DFT results

compound, symmetry, theory, remark, excess enthalpy over a mechanical mixture of P-62m HfPtAl and P-62m ZrPtAl [meV per atom]
Hf2ZrPt3Al3, "Amm2, No. 38", PBEsol+SOC, doubtful: the cell and its end members may not have kept one structure, -0.694